First-principles data

trigonal ScAl₂C₂ (scandium aluminum carbide) (P-3m1)
functional: PBEsol, quasi-harmonic to first order, at constant pressure, with the electrons' part, if any
C_p at 300 K (PBEsol): 91.5 J/(mol K)